Calculated properties

## Ta3VO10 (Pm)
PET-OMat-S (machine-learned potential) results
unit cell volume (14 atoms): 192.4 Å³

## Li2EuSiS4 (I-42m)
DFT (r2SCAN) results
conventional cell volume: 320.3 Å³
number of formula units Z: 2
volume per atom: 20.02 Å³

## Cs2AgBiI6 (Fm-3m)
DFT (r2SCAN) results
unit cell volume (40 atoms): 1792 Å³

## V2ZnN (P63/mmc)
DFT (r2SCAN) results
conventional cell volume (8 atoms): 92.88 Å³

## CoMgTi4O8 (F-43m)
DFT (PBEsol) results
conventional cell volume: 591.6 Å³
number of atoms in the cell: 56

## Sr2PdMgO4 (P4/mmm)
DFT (PBEsol) results
unit-cell volume: 138.3 Å³
number of formula units Z: 1

## magnesium phosphide (Pn-3m)
DFT (PBE) results
cell volume V: 218.2 Å³
number of formula units Z: 2

## NiAl2 (P-3m1)
r²SCAN+rVV10 results
cell volume: 40.12 Å³
number of atoms in the cell: 3

## Mn3Co3Ni2 (Immm)
hybrid DFT (HSE06) results
remark: doubtful: the cell isn't fully relaxed
unit cell volume: 205.5 Å³
number of formula units Z: 2

## ScGaN2 (P-4m2)
PW91+SOC results
unit cell volume (4 atoms): 52.83 Å³

## Sr4Mg (I4/m)
DFT (r2SCAN) results
cell volume (10 atoms): 490.8 Å³

## Mg2NbAu3 (P4/mmm)
r²SCAN-L results
cell volume (6 atoms): 105.7 Å³

## CsCl-type rubidium iodide (Pm-3m)
DFT (PBEsol) results
cell volume V: 82.67 Å³
number of atoms in the cell: 2

## BiSbO3 (R-3)
DFT (r2SCAN) results
unit cell volume (hexagonal axes, 30 atoms): 482.4 Å³

## PtSiO3 (C2/m)
r²SCAN+rVV10 results
volume of the unit cell: 238.4 Å³
number of formula units Z: 4

## In3CrF6 (R-3)
r²SCAN+U results
conventional cell volume (hexagonal axes): 987.6 Å³
number of atoms in the cell: 60